NiGeO3 (R-3), (0001) face by r2SCAN => surface energy σ 1.01 J m-2
ordered CdTe0.25Se0.75 (P-43m), Se interstitial by HSE06 => transition level ε(2+/+) measured from the VBM 0.20 eV, transition level ε(2+/+) measured down from the CBM 1.22 eV, transition level ε(+/0) measured from the VBM 0.21 eV, transition level ε(+/0) measured down from the CBM 1.21 eV